PET-OMat-S (machine-learned potential) predicts that wurtzite beryllium monoxide has a cell volume (4 atoms) of 28.25 Å³.
revTPSS gives Ag7P3PbS12 [No. 14] (remark: it relaxed far from the starting structure) a cell volume of 1959 Å³, a number of atoms in the cell of 92 and a volume per atom of 21.29 Å³.